a-Ga13As25Se62 | r2SCAN+rVV10 (remark: a learned potential made the glass) | mass density ρm: 4.501 g/cc | Young modulus: 20.903 GPa | mean coordination number ⟨r⟩: 2.620 | average bond distance: 2.421 angstrom | formation energy per atom (E_form): -0.202 eV/atom